First-principles data

RhZn2Ga (space group P63/mmc) by r2SCAN meta-GGA => unit-cell volume (Z = 2) 120.9 Å³
tetragonal Sr2InO3Br (space group P4/nmm, No. 129) by r2SCAN+rVV10 => unit cell volume 252.8 Å³, number of formula units Z 2